Simulation summary

Compound; Symmetry; Method; Phonon free energy Fph(50 K) [meV per atom]; Phonon free energy Fph(100 K) [meV per atom]; Phonon free energy Fph(200 K) [meV per atom]; Phonon free energy Fph(298 K) [meV per atom]; Phonon free energy Fph(600 K) [meV per atom]; Phonon free energy Fph(1000 K) [meV per atom]
monoclinic SbSe2; C2/m; r2SCAN+rVV10; 21; 15; -13; -51; -214; -489